Calculations on HfNiZn₁₁ (P1̄) with r2SCAN+rVV10 yield an electronic DOS in a window of about ±0.4 eV centered on the Fermi energy of 0.292 states/eV per atom. With r2SCAN+rVV10, from the Fermi surface, we obtain for Sr₄LaTi₅O₁₅ (C2/m) an average Drude plasma frequency of 2.24 eV. Calculations on a native zirconium interstitial (Zrᵢ) in Y₄Zr₃O₁₂ (P1̄) (under the most favorable growth conditions for the defect) with r2SCAN with HSE06 band edges yield a defect formation enthalpy with the Fermi energy at midgap of -0.56 eV. Calculations on LiNdTiO₄ (P4/nmm) (300 K) with DFT (r2SCAN) yield a lattice thermal conductivity along the a axis within a single 100 nm grain of 5.0 W/(m·K), an intragranular κ_lat along the b axis (grain size 100 nm) of 5.0 W/(m·K) and a lattice contribution to the thermal conductivity along c within one grain of size 100 nm of 3.0 W/(m·K). With DFT (r2SCAN), we obtain for Ba₂Ag₅Zn₅ (Pmmm) a ρ × λ (worst axis) of 22.0 ×10⁻¹⁶ Ω m². Calculations on MgPt3(SO4)6 (R3) with DFT (r2SCAN) yield a specific isochoric heat capacity cv at T = 298 K of 0.456 J/g·K. With r2SCAN + spin-orbit coupling, we obtain for hole carriers in RbCaBr₃ (rubidium calcium tribromide) (Pnma) a S (600 K, doping 1e+18 cm⁻³) of 758 μV K⁻¹, a S (600 K, doping 1e+19 cm⁻³) of 560 μV K⁻¹, a S (600 K, doping 1e+20 cm⁻³) of 363 μV K⁻¹ and a S (600 K, doping 1e+21 cm⁻³) of 176 μV K⁻¹. Calculations on ordered Ge₀.₄₃₇₅Si₀.₅₆₂₅ (P1) with DFT (r2SCAN) yield a bulk elastic modulus of 86 GPa. Calculations on CeHf₃O₈ (P1) with r2SCAN, quasi-harmonic to first order yield an axial thermal expansivity (1/c)(dc/dT) at room temperature from the r2SCAN meta-GGA of 8.9 ×10⁻⁶ K⁻¹. With DFT (r2SCAN), we obtain for the a-Al₂O₃–Ta₃Hf interface (remark: a learned potential made the glass; this method failed a lab check: effective work function on HfO₂) an effective metal work function of 3.697 eV. With DFT (r2SCAN), we obtain for a random solid solution of MgRh₁.₅Al₀.₅O₄ (Fd3̄m) a formation energy per atom of -1.94 eV atom⁻¹. Calculations on CuZnAuSiTe4 (I-4) (temperature: 300, bands: hse06, carriers: electrons, doping: 19) with strained cells' levels (r2SCAN, without spin-orbit coupling) yield an electron deformation potential of 5.9 eV. With DFT (r2SCAN), we obtain for Sr2IrAuAl4 (Amm2) a spectral reflectance R(λ) at 450 nm of 40 %, a spectral reflectance R(λ) at 550 nm of 46 %, a spectral reflectance R(λ) at 633 nm of 57 % and a spectral reflectance R(λ) at 650 nm of 58 %. With r2SCAN+rVV10 with HSE06 band edges, we obtain for Al on Sb's site in stibnite Sb2S3 (Pnma) (site 4c at 0.35 0.25 0.97) (remark: further charges may be stable) a (2−/0) level relative to the valence band maximum of 1.50 eV and a (2−/0) level's depth below the conduction band minimum of 0.32 eV. Calculations on the (001) surface of MgSnGe₂O₆ (C2/c) (10.7 Å thick layer) with r2SCAN+rVV10 yield a surface formation energy of 0.87 J/m². With r2SCAN with HSE06 band edges, we obtain for interstitial H in MgSnP2 (I-42d) (in the growth that favours it most) a defect formation energy of the +1 charge state for EF at the valence band edge of 0.36 eV, a defect formation energy of the 0 charge state for EF at the valence band edge of 2.14 eV, a defect formation energy of the -1 charge state for EF at the valence band edge of 3.34 eV and a defect formation energy of the -2 charge state for EF at the valence band edge of 6.17 eV.